DFT results

TiSi2O6 [P-31m] / DFT-r2SCAN / cell volume 77.48 Å³ / number of atoms in the cell 9 / volume per atom 8.608 Å³
MgTaCN [P4/mmm] / DFT-r2SCAN / cell volume (4 atoms) 42.20 Å³ / volume per atom 10.55 Å³
LiAlSn2O6 [R3] / MACE-MPA-0 (machine-learned potential) / cell volume (hexagonal axes) 327.9 Å³ / number of atoms in the cell 30 / volume per atom 10.93 Å³
RaHfN2 [P4/nmm] / DFT-r2SCAN / cell volume (8 atoms) 150.0 Å³
β-copper pyroarsenate / DFT-r2SCAN / cell volume (Z = 2) 271.3 Å³
Mg5ZnS2Te4 [P3m1] / SOGGA / cell volume 340.6 Å³ / number of formula units Z 1 / volume per atom 28.38 Å³
Li2NbBiO6 [R-3] / SevenNet-l3i5 (machine-learned potential) / cell volume (hexagonal axes) 352.0 Å³ / number of formula units Z 3
PbSrTi2O6 [P4mm] / DFT-r2SCAN / cell volume 121.9 Å³ / number of formula units Z 1
chalcopyrite zinc tin arsenide / DFT (LDA) / cell volume (Z = 4) 388.6 Å³
In2Al2N3As [Cm] / DFT-HSE06 / cell volume 247.3 Å³ / number of atoms in the cell 16
CdZn2WAs4 [I-42m] / DFT-HSE06 / cell volume (Z = 2) 389.2 Å³
CaMn2N2 [P4_2/nmc] / DFT-r2SCAN / cell volume 139.3 Å³ / number of formula units Z 2 / volume per atom 13.93 Å³
β-cobalt pyroarsenate / DFT-PBEsol (remark: doubtful: it relaxed to a cell whose proportions differ from the given one's by over 8%) / cell volume (Z = 2) 254.7 Å³
Sc3Cu8In [P3m1] / DFT-r2SCAN / cell volume 175.4 Å³ / number of formula units Z 1
InAsSe [Pnma] / rev-vdW-DF2 / cell volume 323.5 Å³ / number of formula units Z 4 / volume per atom 26.96 Å³
BaAl4 [I4/mmm] / DFT-PBEsol / cell volume 229.3 Å³ / number of atoms in the cell 10
RePt9 [P-6m2] / PET-OMAD-S (machine-learned potential) / cell volume 150.2 Å³ / number of atoms in the cell 10
BaIrGa2 [R-3m] / DFT-r2SCAN / cell volume (hexagonal axes, 12 atoms) 284.5 Å³
half-Heusler NiZnSb / DFT-PBEsol / cell volume 200.6 Å³ / number of atoms in the cell 12
CsCl-type TiIr / PET-OMat-S (machine-learned potential) / cell volume (2 atoms) 30.21 Å³
TiAuAl [P6_3/mmc] / DFT-r2SCAN / cell volume (Z = 2) 97.28 Å³
SrSc2S4 [P2_1/m] / DFT-r2SCAN / cell volume 340.6 Å³ / number of formula units Z 2
LiPd2H [P-3m1] / DFT-r2SCAN / cell volume 45.40 Å³ / number of formula units Z 1
Ca3CdO4 [I4/mmm] / r²SCAN+rVV10 / cell volume 214.6 Å³ / number of formula units Z 2
CSi4 [Imm2] / GFN1-xTB (tight binding) / cell volume (Z = 4) 339.8 Å³ / volume per atom 16.99 Å³
LiMgAl2 [F-43m] / DFT-r2SCAN / cell volume 279.2 Å³ / number of formula units Z 4
HfNiGe2 [Pmn21] / DFT-r2SCAN / cell volume (Z = 2) 128.1 Å³ / volume per atom 16.01 Å³
Dy4Cu3Ga [Im-3m] / DFT-r2SCAN / cell volume (Z = 2) 336.2 Å³
Ba2HfTe4 [Pbam] / r²SCAN+rVV10 / cell volume 525.4 Å³ / number of formula units Z 2
Hf2Ta5N7 [C2/m] / DFT-r2SCAN / cell volume (Z = 2) 305.5 Å³
DyRu2BP [Cmcm] / MACE-MPA-0 (machine-learned potential) / cell volume (20 atoms) 301.6 Å³
SbB5P6 [Amm2] / r²SCAN+rVV10 / cell volume (24 atoms) 416.8 Å³